Simulation summary

DFT-r2SCAN gives LaMn$_{2}$GeN [Cmcm, #63] a net magnetic moment μ of 0.00 Bohr magnetons per atom.
DFT-PBEsol gives YFeIn5 [P4/mmm] (remark: not the ground state) a net magnetic moment μ of 0.11 Bohr magnetons per atom.